Hf3GeO8 in Amm2 by PET-OMAD-S (machine-learned potential) -> cell volume 257.4 Å³, number of atoms in the cell 24
Hg2Mg2SSe3 in No. 156 by DFT-r2SCAN -> volume of the unit cell 215.8 Å³, number of atoms in the cell 8
Ag2CdHfS2Te2 in No. 42 by DFT-HSE06 -> unit-cell volume 930.6 Å³, number of formula units Z 4
Hf4O in No. 221 by DFT (LDA) -> volume of the conventional unit cell 85.25 Å³, number of atoms in the cell 5
MgHg2ZnTe2S2 in No. 42 by PET-OMat-S (machine-learned potential) -> volume of the unit cell 926.3 Å³, number of atoms in the cell 32
BaLaNiTcO6 in No. 1 by r2SCAN+U -> volume of the conventional unit cell (Z = 1) 126.9 Å³, volume per atom 12.69 Å³
K8Ni2Mo3O16 in P1 by r2SCAN+U -> volume of the conventional unit cell (29 atoms) 558.2 Å³
FeTaS4 in No. 65 by DFT-PBE -> unit-cell volume 218.3 Å³, number of atoms in the cell 12
In2AlBAs4 in No. 38 by N12 -> unit-cell volume 359.7 Å³, number of formula units Z 2, volume per atom 22.48 Å³
Pb3ZrHf2O9 in Cmm2 by MACE-MPA-0 (machine-learned potential) -> unit cell volume (30 atoms) 443.4 Å³
AlB3As4 in No. 44 by PBE+D4 (remark: doubtful: it relaxed to a cell whose proportions differ from the given one's by over 8%) -> cell volume V (Z = 2) 309.0 Å³
Cr5SiB2 in I4/mcm by DFT-r2SCAN -> unit cell volume 334.1 Å³, number of formula units Z 4
RuSi2 in Fm-3m by SCAN -> cell volume 178.0 Å³, number of atoms in the cell 12
Zn2Ga4Se5S3 in No. 6 by rev-vdW-DF2 -> unit cell volume 313.9 Å³, number of atoms in the cell 14
Cu15Al4 in No. 123 by PET-OMat-S (machine-learned potential) -> unit cell volume 240.3 Å³, number of formula units Z 1, volume per atom 12.65 Å³
MgGaAlSeS2Te in P1 by HSE12 -> cell volume V (7 atoms) 178.7 Å³
Ni2SiO4 in Pnma by DFT-r2SCAN -> unit cell volume (Z = 4) 281.4 Å³
Ti6AlSnC2 in No. 225 by SOGGA -> conventional cell volume (40 atoms) 576.3 Å³
Sc4RhCo2Ag in No. 166 by PET-OMat-S (machine-learned potential) -> conventional cell volume (hexagonal axes, 24 atoms) 406.9 Å³
YTi4N5 in P3 by DFT-r2SCAN -> unit cell volume 646.8 Å³, number of atoms in the cell 60, volume per atom 10.78 Å³
GaAl4PSb4 in No. 160 by DFT-PBEsol -> cell volume (hexagonal axes) 818.6 Å³, number of formula units Z 3
TaON in I41md by DFT-r2SCAN -> cell volume 157.0 Å³, number of formula units Z 4, volume per atom 13.08 Å³
C5H4N2Se2 in No. 11 by r2SCAN+D3(BJ) -> unit cell volume 306.6 Å³, number of formula units Z 2
Cu3As in No. 221 by PBE+D3 -> unit cell volume 50.05 Å³, number of formula units Z 1